HfPtS₄ (P1, no. 1), at 1.5 GPa / TASK (remark: doubtful) / harmonic average of the effective mass of holes over crystal directions 1.015 m_0
Cu₂S₄SnZn (P-42m, no. 111), biaxially strained by -3.6% in the (001) plane, cell otherwise fixed / r2SCAN meta-GGA / lowest zone-centre optic mode frequency (negative when imaginary) 60.39 cm-1
HoTi2Ga4 (I4/mmm) / r2SCAN meta-GGA / formation enthalpy -0.6 eV per atom
a-Ge–Te–Se (22 at.% Ge, 23 at.% Te and 55 at.% Se) / r2SCAN+rVV10 (remark: a learned potential made the glass; its conductivities tend to be high) / Cahill-Pohl lower limit to the thermal conductivity at 300 K 0.24 W/(m K) / high-temperature minimum thermal conductivity (Cahill model) 0.24 W/(m K) / speed of sound (longitudinal) 2.11 km/s / S-wave velocity 1.13 km/s